Calculated properties

Task: estimate the MACE-MPA-0 (machine-learned potential) result for Mg4CoNi (C222).
Answer: conventional cell volume (36 atoms) 623.0 Å³

Q: What does HISS give for Mo3Rh2Cu3 (R32)?
A: The unit cell volume (hexagonal axes, 24 atoms) is 328.2 Å³ and the volume per atom is 13.68 Å³.

Q: What does r²SCAN give for NiY3Si3 (C2/m)?
A: The unit cell volume is 568.4 Å³ and the number of atoms in the cell is 28.

Task: estimate the PET-OMat-S (machine-learned potential) result for Zn4PbS4Te (Imm2).
Answer: cell volume V (Z = 2) 488.0 Å³

Q: What does optB88-vdW give for HfRu2Ge (Fm-3m)?
A: The cell volume V (16 atoms) is 245.8 Å³.

Q: What does GGA-PBEsol give for NpCo2Si2 (I4/mmm)?
A: The cell volume (10 atoms) is 139.7 Å³ and the volume per atom is 13.97 Å³.

Task: estimate the HSE result for LiZrRhGe (F-43m).
Answer: unit-cell volume 238.5 Å³ and number of formula units Z 4

Task: estimate the r²SCAN result for Mn3Ni2Zn (P-3m1).
Answer: volume of the conventional unit cell (Z = 1) 77.34 Å³

Q: What does r2SCAN+SOC give for BaTiS3 (Cmmm)?
A: The unit-cell volume is 454.2 Å³, the number of formula units Z is 4 and the volume per atom is 22.71 Å³.

Q: What does GGA-PBE give for Pt2MnCs (I-42d)?
A: The unit-cell volume (Z = 4) is 449.1 Å³ and the volume per atom is 28.07 Å³.

Task: estimate the r²SCAN result for MoTa2Ti6 (P-3).
Answer: unit cell volume 154.3 Å³ and number of formula units Z 1

Q: What does r2SCAN+rVV10 give for Mo3WSe4S4 (P-6m2)?
A: The unit cell volume is 231.7 Å³, the number of formula units Z is 1 and the volume per atom is 19.31 Å³.

Task: estimate the r²SCAN result for Ni2GeSi (Pmn21).
Answer: unit cell volume 100.7 Å³ and number of formula units Z 2

Task: estimate the r2SCAN+rVV10 result for Zn4Te3Se (I4mm).
Answer: unit-cell volume 422.5 Å³ and number of formula units Z 2

Q: What does r²SCAN give for Zn3In2N4 (R-3m)?
A: The unit cell volume (hexagonal axes) is 766.8 Å³ and the number of atoms in the cell is 54.

Task: estimate the GGA-PBE result for α-MnMoO4 (C2/m).
Answer: volume of the conventional unit cell 693.6 Å³ and number of formula units Z 8